Calculated properties

* orthorhombic CoCu2GeSe4 [Pmn2_1, no. 31]: r2SCAN electron effective mass for density of states calculations 3.2 m_0, effective density of states for electrons at T = 300 K 1.4e+20 cm⁻³, spacing of the two lowest conduction bands in the spin channel of the CBM 0.00 eV, hole mass 1.1 m_0, density of states effective mass of holes 2.3 m_0, effective density of states for holes at T = 300 K 8.5e+19 cm⁻³
* Li2In2SiSe6 [Cc], In on Li's site, site 4a at 0.21 0.3 0.67: r2SCAN+rVV10 with HSE06 band edges (remark: further charges may be stable) (2+/+) defect level above the top of the valence band 1.49 eV, (2+/+) defect level below the bottom of the conduction band 0.97 eV, (+/0) defect level above the top of the valence band 1.65 eV, (+/0) defect level below the bottom of the conduction band 0.81 eV